compound  space group  functional  result
Li2CaHgCl6  R3, No. 146  r2SCAN meta-GGA  electron eff. mass (ab plane) 1.1 mₑ; electron effective mass along c 1.0 mₑ
KAc(CN2)2  I422  r2SCAN meta-GGA  electron eff. mass (ab plane) 0.74 mₑ; electron effective mass along c 0.57 mₑ
KLaSiTe4  P2_1, No. 4  r2SCAN+rVV10  b-axis electron effective mass 0.53 mₑ; effective mass mn* for electrons 4° away from the a axis 1.5 mₑ; electron effective mass at 4° from c* 9.9 mₑ
Bi2SeS2  Immm  r2SCAN+rVV10  b-axis electron effective mass 0.15 mₑ; electron effective mass along [100] 0.16 mₑ; electron effective mass along c 0.34 mₑ
C30H18F4  P-1, No. 2  r2SCAN+rVV10  electron effective mass in a direction tilted 19 degrees from the c axis 1.6 mₑ; effective mass mn* for electrons 4° away from the a axis 3.7 mₑ; effective mass of electrons (18° from the normal to the a–c plane) 22 mₑ
RbTl2In3Br6  C2/m  r2SCAN+rVV10  electron mass in a direction 2° away from the perpendicular to the b–c plane 0.57 mₑ; electron mass transverse to that direction 0.33 mₑ
BaSi(PO4)2  R-3m, No. 166  r2SCAN meta-GGA  electron eff. mass (ab plane) 0.78 mₑ; electron effective mass along c 0.57 mₑ
K5Tl(CO3)Se3  P-1, No. 2  r2SCAN meta-GGA  conduction-band effective mass at 2° to the b direction 0.60 mₑ; electron effective mass along an axis tilted 15 degrees from [10−1] 0.77 mₑ; electron mass in a direction 25° away from the perpendicular to the b–c plane 1.1 mₑ
NaTl2Br3  Immm  r2SCAN+rVV10  electron effective mass along [100] 0.42 mₑ; electron effective mass along c 0.44 mₑ; b-axis electron effective mass 0.53 mₑ
CsSnPS4  Pnma, No. 62  r2SCAN+rVV10  electron effective mass along c 0.35 mₑ; b-axis electron effective mass 1.9 mₑ; electron effective mass along [100] 7.3 mₑ
silver carbonate  C2/c, No. 15  r2SCAN+rVV10  electron effective mass along an axis tilted 4 degrees from [101] 0.43 mₑ; b-axis electron effective mass 0.58 mₑ; electron effective mass along an axis tilted 20 degrees from [10−1] 1.5 mₑ
Na2VF6  C2/m, No. 12  r2SCAN+U  electron effective mass at 5° from c* 17 mₑ; effective mass mn* for electrons 5° away from the a axis 26 mₑ; b-axis electron effective mass 46 mₑ
MgI2  R-3m  r2SCAN+rVV10  electron eff. mass (ab plane) 0.39 mₑ; electron effective mass along c 0.56 mₑ
FeGaCl6  Cm, No. 8  r2SCAN+U+rVV10  b-axis electron effective mass 17 mₑ